Computed values

1. Sr2Au3Ga4Si (space group P-4m2): r2SCAN energy above hull 38 meV/atom, cohesive energy 3.54 eV/atom, states at Fermi level 0.40 per eV per atom, unenhanced Sommerfeld coefficient 9.4 mJ/(mol K²), density 8.49 g/cm³, formation energy with spin-orbit coupling -0.573 eV/atom
2. CrFeB (space group Fmmm): r2SCAN energy above hull 118 meV/atom, cohesive energy 4.95 eV/atom, states at Fermi level 0.45 per eV per atom, unenhanced Sommerfeld coefficient 3.21 mJ/(mol K²), density 7.10 g/cm³
3. Ti4C2SbAs (space group P-6m2): r2SCAN energy above hull 22 meV/atom, cohesive energy 5.82 eV/atom, states at Fermi level 0.55 per eV per atom, unenhanced Sommerfeld coefficient 10.24 mJ/(mol K²), density 6.08 g/cm³, formation energy with spin-orbit coupling -0.896 eV/atom
4. titanium phosphide (TiP) (space group P6_3/mmc): r2SCAN energy above hull 47 meV/atom, cohesive energy 5.30 eV/atom, states at Fermi level 0.74 per eV per atom, unenhanced Sommerfeld coefficient 3.50 mJ/(mol K²), density 4.13 g/cm³; vs experiment: TiP (phase not stated): density = 4.08 g/cm³ (hexagonal)
5. SrCaB12 (space group Fm-3m): r2SCAN energy above hull 1 meV/atom, cohesive energy 6.08 eV/atom, states at Fermi level 0.012 per eV per atom, unenhanced Sommerfeld coefficient 0.4 mJ/(mol K²), density 2.96 g/cm³
6. Fe2PtAl (space group F-43m): r2SCAN energy above hull 75 meV/atom, cohesive energy 5.13 eV/atom, states at Fermi level 0.47 per eV per atom, unenhanced Sommerfeld coefficient 4.40 mJ/(mol K²), density 10.59 g/cm³, formation energy with spin-orbit coupling -0.474 eV/atom
7. La2Ni3PdP4 (space group P-4m2): r2SCAN energy above hull 20 meV/atom, cohesive energy 5.01 eV/atom, states at Fermi level 0.37 per eV per atom, unenhanced Sommerfeld coefficient 8.8 mJ/(mol K²), density 7.08 g/cm³
8. MgZr4Ir5 (space group P4/mmm): r2SCAN energy above hull 87 meV/atom, cohesive energy 6.84 eV/atom, states at Fermi level 0.54 per eV per atom, unenhanced Sommerfeld coefficient 12.7 mJ/(mol K²), density 12.93 g/cm³, formation energy with spin-orbit coupling -0.815 eV/atom
9. Y2HfIr4Ga3 (space group P-4m2): r2SCAN energy above hull 66 meV/atom, cohesive energy 6.02 eV/atom, states at Fermi level 0.43 per eV per atom, unenhanced Sommerfeld coefficient 10.0 mJ/(mol K²), density 11.84 g/cm³, formation energy with spin-orbit coupling -0.843 eV/atom
10. Ru4Pt3 (space group I4/mmm): r2SCAN energy above hull 1 meV/atom, cohesive energy 6.06 eV/atom, states at Fermi level 0.75 per eV per atom, unenhanced Sommerfeld coefficient 12.39 mJ/(mol K²), density 16.45 g/cm³, formation energy with spin-orbit coupling -0.026 eV/atom
11. GdCo12B6 (space group R-3m): r2SCAN energy above hull 13 meV/atom, cohesive energy 5.40 eV/atom, states at Fermi level 0.58 per eV per atom, unenhanced Sommerfeld coefficient 25.8 mJ/(mol K²), density 8.29 g/cm³
12. Ca3Ni4Ge2 (space group C2/m): r2SCAN energy above hull 18 meV/atom, cohesive energy 4.06 eV/atom, states at Fermi level 0.50 per eV per atom, unenhanced Sommerfeld coefficient 10.53 mJ/(mol K²), density 5.07 g/cm³
13. Na2NpI8 (space group C2/m): r2SCAN+rVV10 energy above hull 118 meV/atom, cohesive energy 2.63 eV/atom, states at Fermi level 0.50 per eV per atom, unenhanced Sommerfeld coefficient 13.0 mJ/(mol K²), density 4.54 g/cm³, formation energy with spin-orbit coupling -0.935 eV/atom
14. ScPaMoO6 (space group P-31c): r2SCAN energy above hull 213 meV/atom, cohesive energy 6.77 eV/atom, states at Fermi level 0.03 per eV per atom, unenhanced Sommerfeld coefficient 0.72 mJ/(mol K²), density 6.75 g/cm³, formation energy with spin-orbit coupling -3.101 eV/atom
15. ZrTa8Nb2 (space group C2/m): r2SCAN energy above hull 58 meV/atom, cohesive energy 7.42 eV/atom, states at Fermi level 1.40 per eV per atom, unenhanced Sommerfeld coefficient 36.2 mJ/(mol K²), density 14.11 g/cm³, formation energy with spin-orbit coupling 0.049 eV/atom
16. Pd2Ge (space group Pnma): r2SCAN energy above hull 11 meV/atom, cohesive energy 4.54 eV/atom, states at Fermi level 0.19 per eV per atom, unenhanced Sommerfeld coefficient 1.38 mJ/(mol K²), density 10.41 g/cm³; vs experiment: Pd2Ge (Fe2P type, P-62m): density = 10.69 g/cm³ (X-ray density)